compound  symmetry  case  functional  remark  result
Pb6 S1 Se4 Te1  P3m1  (0001)-plane biaxial strain: -1.2%  PBEsol  doubtful: the gap is so narrow that the bands may be crossed or inverted  calculated electronic band gap 0.06 eV
La6YAg5  Cmmm  -  r2SCAN  -  DOS at the Fermi level 0.78 per eV per atom